Simulation summary

- CuScO2, doped with 10^17.45 cm⁻³ Mg, grown at 775 °C with anion share 0.95 and copper share 0 and 10^−0.5 bar of hydrogen, annealed at 550 °C: VASP (PBEsol) (remark: hydrogen from H2 or its compound with the anion, whichever gives it the lower chemical potential) acceptor level 0.256 eV
- Be-doped 4H-SiC (10^18 cm⁻³) grown at 1900 °C with an anion share of 1: VASP (PBEsol) acceptor level 0.293 eV, log10 of the compensating charge per cm³ 16.64, log10 of the solubility per cm³ 18.31, supersaturation -0.0772 eV
- niobium-doped MoS2 with a dopant concentration of 10^20 cm⁻³, grown at 1100 °C and anion share 0.9: HSE06 with charged-cell correction acceptor level 0.167 eV
- lithium-doped Cu2O with a dopant concentration of 10^20.5 cm⁻³, grown at 600 °C and anion share 0.65: our DFT code (r2SCAN) acceptor level 0.145 eV